alpha-potassium bifluoride, K monovacancy by DFT-HSE06 (remark: further charges may be stable) => (0/-1) charge transition level above the VBM 1.30 eV, (0/-1) charge transition level below the CBM 8.10 eV
VAg₂CO₂F₆ in P-1, #2 by r2SCANh => V/N 16 Å³ per atom
Au₂Pd₅Y in Pbam, #55 by DFT-r2SCAN => N(EF) including spin-orbit coupling 0.29 per eV per atom
Pd₂Mo in I4/mmm, #139 by DFT-HSE06 => V/N 15 Å³ per atom
RhNiSi in Pnma, #62 by DFT-r2SCAN => occupation n_3d per Ni atom 8.9, DOS-weighted average of E − EF over occupied Ni 3d states -2.15 eV, occupation n_4d per Rh atom 8.4, DOS-weighted average of E − EF over occupied Rh 4d states -2.88 eV, occupation n_3p per Si atom 2.8, DOS-weighted average of E − EF over occupied Si 3p states -4.67 eV
magnesium selenite (MgSeO₃) in Pnma, #62 by DFT-r2SCAN => elastic constant C11 122 GPa, elastic constant C12 27.4 GPa, elastic constant C13 19.6 GPa, elastic constant C22 215 GPa, elastic constant C23 77.5 GPa, elastic constant C33 175 GPa
C12H18Cl3NO2Si2Ti in P-1 by r2SCAN+rVV10 => ⟨V_Bader⟩(N) 17.8 Å³, ⟨V_Bader⟩(H) 6.9 Å³, ⟨V_Bader⟩(Ti) 9.2 Å³, ⟨V_Bader⟩(Si) 4.2 Å³, ⟨V_Bader⟩(C) 12.7 Å³, ⟨V_Bader⟩(O) 14.2 Å³
AlInCu₂S₄ in I-42m, #121 by DFT-PBEsol => lowest Γ-point phonon frequency excluding acoustic modes (imaginary reported as negative) 70.52 1/cm